Computed values

triclinic C26H38N4NiO4 (P-1) / r2SCAN+rVV10 shifted to the HSE06 gap / direct absorption edge (α = 1 μm⁻¹) 3.15 eV / theoretical excess of the optical onset over the energy gap 0.08 eV / direct absorption edge (α = 10 μm⁻¹) 3.63 eV / direct optical absorption coefficient α at λ = 589 nm 0.00 per μm / maximum theoretical PV efficiency for a 0.5-micrometer-thick absorber (direct absorption only) 2.7 %